orthorhombic HfTiO4 (space group Cmmm) | r²SCAN | C11 471 GPa | C12 20.9 GPa | C13 194 GPa | C22 482 GPa | C23 122 GPa | C33 487 GPa
BaSn2F10 (space group C2/c) | r²SCAN | C44 17.4 GPa | C55 21.7 GPa | C66 21.2 GPa | C15 2.5 GPa | C25 3.5 GPa | C35 4.0 GPa
body-centered tetragonal In | r²SCAN | C11 50.9 GPa | C12 32.7 GPa | C13 42.8 GPa | C33 41.8 GPa | C44 3.7 GPa | C66 5.9 GPa; vs experimental value: C11 45.1 GPa (bct, single crystal, 300 K), C12 39.5 GPa (single crystal, 293 K), C13 41.5 GPa (body-centered tetragonal, single crystal, 298 K, adiabatic), C33 44.9 GPa (tetragonal, single crystal), C44 6.51 GPa (single crystal, 300 K), C66 12.2 GPa (single crystal, 293 K)
antiperovskite Y3AlC | r²SCAN | C11 185 GPa | C12 33.2 GPa | C44 65.7 GPa
triclinic C7H20ClO2PSi2 (space group P-1) | r²SCAN+rVV10 | C11 9.1 GPa | C12 5.8 GPa | C13 5.2 GPa | C22 19.9 GPa | C23 4.4 GPa | C33 16.4 GPa
orthorhombic MgCo6Ga5 (space group Immm) | r²SCAN | C11 289 GPa | C12 98.1 GPa | C13 47.1 GPa | C22 259 GPa | C23 102 GPa | C33 287 GPa
layered perovskite K2La2Ti3O10 | r²SCAN | C11 260 GPa | C12 69.9 GPa | C13 69.1 GPa | C33 148 GPa | C44 38.6 GPa | C66 97.7 GPa
tetragonal Mo2MnGaN (space group P4/mmm) | r²SCAN | C11 447 GPa | C12 73.7 GPa | C13 133 GPa | C33 307 GPa | C44 85.1 GPa | C66 63.6 GPa
hexagonal Ir6In5B2 (space group P-62m) | r²SCAN | C11 249 GPa | C12 125 GPa | C13 125 GPa | C33 365 GPa | C44 73.8 GPa
orthorhombic Ta4Nb3Au (space group Pmmm) | r²SCAN | C44 63.1 GPa | C55 65.5 GPa | C66 64.9 GPa
orthorhombic Sr2MnAs2 (space group Cmc21) | r²SCAN+rVV10 and HSE06 | C11 95.9 GPa | C12 31.0 GPa | C13 30.6 GPa | C22 74.1 GPa | C23 33.4 GPa | C33 67.1 GPa
Pd6Au5Zn (space group Cmmm) | r²SCAN | C44 90.3 GPa | C55 88.3 GPa | C66 7.7 GPa
In2TeSe (space group P4mm) | r²SCAN+rVV10 | C11 85.2 GPa | C12 48.3 GPa | C13 34.7 GPa | C33 35.8 GPa | C44 11.8 GPa | C66 28.9 GPa
C8H18Br4Si2 (space group P-1) | r²SCAN+rVV10 | C24 -0.8 GPa | C25 -0.7 GPa | C26 1.4 GPa | C34 -1.2 GPa | C35 1.3 GPa | C36 -1.2 GPa
tetragonal TaCrPt6 (space group P4/mmm) | r²SCAN | C11 351 GPa | C12 204 GPa | C13 201 GPa | C33 349 GPa | C44 131 GPa | C66 139 GPa
MgTa4Pt5 (space group P4/mmm) | r²SCAN | C11 441 GPa | C12 96.8 GPa | C13 150 GPa | C33 362 GPa | C44 142 GPa | C66 56.0 GPa